Formula  Space group  Theory  Remark  Result
Hg3W2O9  P21/m  HSE06  -  volume of the unit cell (28 atoms) 588.0 Å³
CuV2O6  P-1  PBE  -  unit cell volume 122.5 Å³; number of atoms in the cell 9; volume per atom 13.61 Å³
orthorhombic CdHgS$_2$  Pmn2$_1$  PBE  -  unit-cell volume 212.6 Å³; number of formula units Z 2
monoclinic Ba$_2$Ge$_2$As$_3$P  C2  MACE-MPA-0 (machine-learned potential)  -  cell volume V 454.0 Å³; number of formula units Z 2
tetragonal NaGaI$_4$  I-4  PBEsol  -  cell volume V (12 atoms) 532.3 Å³
rhombohedral Sc$_2$InGaO$_6$  R3  PBE  -  conventional cell volume (hexagonal axes) 351.6 Å³; number of atoms in the cell 30; volume per atom 11.72 Å³
tetragonal BaLa$_2$Cu$_2$O$_6$  I4/mmm  PBEsol  -  unit cell volume 302.6 Å³; number of formula units Z 2
tetragonal Mg$_7$InSn$_2$  I4/mmm  PET-OMat-S (machine-learned potential)  -  unit-cell volume (20 atoms) 498.6 Å³
monoclinic Cu$_2$H$_2$OS  Pm  optB88-vdW  doubtful: it relaxed to a cell whose proportions differ from the given one's by over 8%  conventional cell volume (Z = 1) 68.01 Å³
tetragonal RuBe$_2$Zn  P4/mmm  r2SCAN  -  unit cell volume 42.28 Å³; number of atoms in the cell 4; volume per atom 10.57 Å³
tetragonal Nb$_2$Zn  P4/nmm  MS-PBEl  -  cell volume V (6 atoms) 101.6 Å³
tetragonal Pd$_7$AgGa$_2$  I4/mmm  r2SCAN  -  cell volume V (20 atoms) 320.0 Å³; volume per atom 16.00 Å³
rhombohedral TiSe$_2$ (titanium diselenide)  R-3m  r2SCAN+D3(BJ)  -  unit cell volume (hexagonal axes) 202.0 Å³; number of formula units Z 3; volume per atom 22.45 Å³
Mg3ZrIr4  P4/mmm  BEEF-vdW  -  unit cell volume (Z = 1) 128.0 Å³; volume per atom 16.00 Å³
Ba3STeSe  P2/m  PBEsol  -  unit cell volume 436.6 Å³; number of atoms in the cell 12
monoclinic InAlTe$_3$  Cm  r2SCAN+rVV10  -  unit-cell volume (10 atoms) 339.1 Å³
Ag2F5  P-1  r2SCAN  -  unit cell volume (28 atoms) 389.8 Å³; volume per atom 13.92 Å³
monoclinic Nb$_5$Mo  C2/m  r2SCAN  -  conventional cell volume (Z = 4) 421.0 Å³
monoclinic Al$_2$TeSe$_2$  Cc  r2SCAN+rVV10  -  unit cell volume 537.6 Å³; number of formula units Z 4; volume per atom 26.88 Å³
rhombohedral AuBiS$_2$  R-3m  PET-OMat-S (machine-learned potential)  -  cell volume V (hexagonal axes, Z = 3) 355.8 Å³
orthorhombic GdRhAl  Pnma  PBE+U  -  volume of the conventional unit cell (Z = 4) 236.8 Å³; volume per atom 19.73 Å³
cubic SrRh$_4$Bi$_{12}$  Im-3  r2SCAN+rVV10  -  volume of the unit cell 923.4 Å³; number of formula units Z 2
cubic LaNbAl$_4$  F-43m  r2SCAN-L  -  cell volume V (Z = 4) 454.4 Å³
monoclinic RaSr$_5$O$_6$  C2/m  r2SCAN  -  conventional cell volume 437.0 Å³; number of atoms in the cell 24
BaLaCuTe3  Pnma  r2SCAN+rVV10  -  conventional cell volume (Z = 4) 795.8 Å³
tetragonal ZnP$_4$ (zinc tetraphosphide)  P4$_1$2$_1$2  r2SCAN  -  volume of the unit cell 366.4 Å³; number of atoms in the cell 20
tetragonal FrRb$_2$VTe$_4$  I-42m  SOGGA11  -  unit cell volume 943.7 Å³; number of formula units Z 2; volume per atom 58.98 Å³
orthorhombic PdInSb  Fmmm  SG4  -  cell volume V (24 atoms) 491.1 Å³; volume per atom 20.46 Å³
orthorhombic V$_4$Pd  Fmmm  r2SCAN  -  conventional cell volume (20 atoms) 271.2 Å³
tetragonal Fe$_4$Hf$_3$Si$_6$  I4/mmm  PBE  -  cell volume V (26 atoms) 376.7 Å³
cubic Zr$_3$Re$_3$O  Fd-3m  r2SCAN  -  unit-cell volume 1830 Å³; number of formula units Z 16
rhombohedral Mg$_2$PCl  R3m  PBE  -  conventional cell volume (hexagonal axes, Z = 3) 311.1 Å³; volume per atom 25.93 Å³